First-principles data

formula & symmetry & theory & Ca 3d partial density of states at the Fermi level per eV per Ca atom & Y 4d partial density of states at the Fermi level per eV per Y atom & Zn 3d partial density of states at the Fermi level per eV per Zn atom \\
\hline
CaYZn & I4mm, No. 107 & r²SCAN & 0.48 & 1.32 & 0.015 \\